{"compound": "Cs2TeO3", "space_group": "P63", "method": "PBE", "total magnetic moment per formula unit [μB]": 0.00}
{"compound": "Co2CuAl4", "space_group": "C2/m", "method": "LDA", "remark": "another spin order may be lower", "magnetic moment [μB per formula unit]": 1.50}
{"compound": "SrCrTe2", "space_group": "Cmcm", "method": "r2SCAN+rVV10", "net moment [μB/formula unit]": 0.00}
{"compound": "TiPt5Cu4", "space_group": "Cmmm", "method": "r2SCAN", "total spin moment per formula unit [μB]": 0.00}